r2SCAN predicts that Pb₂La₂O₇ (space group No. 227) has a ρ_calc of 8.00 g/cm^3, an E_compound − E_competing phases of -112 meV atom⁻¹ and a cohesive energy per atom of 5.36 eV/atom.
r2SCAN predicts that CeAgGe (space group P63mc) has a ρ_calc of 7.67 g/cm^3, an E_compound − E_competing phases of -61 meV atom⁻¹ and a cohesive energy per atom of 4.22 eV/atom.
r2SCAN gives Li2PtO3 (space group C2/m) a ρ_calc of 7.67 g/cm^3, an E_compound − E_competing phases of -78 meV atom⁻¹ and a cohesive energy per atom of 4.39 eV/atom.
r2SCAN+rVV10 predicts that ordered In₀.₅Ga₀.₅S (space group No. 140) has a ρ_calc of 4.52 g/cm^3, an E_compound − E_competing phases of 92 meV atom⁻¹ and a cohesive energy per atom of 3.61 eV/atom.
r2SCAN gives β-silver metavanadate (space group No. 8) a ρ_calc of 5.51 g/cm^3, an E_compound − E_competing phases of -11 meV atom⁻¹ and a cohesive energy per atom of 5.07 eV/atom. Experiment gives AgVO3 (orthorhombic) a density of 5200 kg/m³.
r2SCAN gives half-Heusler MgCuSb a ρ_calc of 5.89 g/cm^3, an E_compound − E_competing phases of -52 meV atom⁻¹, a cohesive energy per atom of 3.05 eV/atom and a density of states at the Fermi energy of 0.11 per eV per atom.
r2SCAN+U gives tavorite lithium vanadium fluorophosphate a ρ_calc of 3.27 g/cm^3 and an E_compound − E_competing phases of -14 meV atom⁻¹.
r2SCAN+rVV10 gives Mg2IrH5 (space group Cmcm) a ρ_calc of 5.70 g/cm^3, an E_compound − E_competing phases of -25 meV atom⁻¹ and a cohesive energy per atom of 3.29 eV/atom.
r2SCAN predicts that NaBi(SO₄)₂ (space group No. 12) has a ρ_calc of 4.11 g/cm^3, an E_compound − E_competing phases of 32 meV atom⁻¹ and a cohesive energy per atom of 4.28 eV/atom.
r2SCAN+rVV10 gives Ba3Sb2Te4F4 (space group P3m1) a ρ_calc of 5.61 g/cm^3, an E_compound − E_competing phases of 72 meV atom⁻¹ and a cohesive energy per atom of 4.25 eV/atom.
r2SCAN gives LuIr₃B (space group No. 221) a ρ_calc of 17.50 g/cm^3, a cohesive energy per atom of 7.11 eV/atom and a density of states at the Fermi energy of 0.45 per eV per atom.
r2SCAN gives EuAl2H8 (space group I4/m) a ρ_calc of 2.02 g/cm^3, an E_compound − E_competing phases of 80 meV atom⁻¹ and a cohesive energy per atom of 2.75 eV/atom.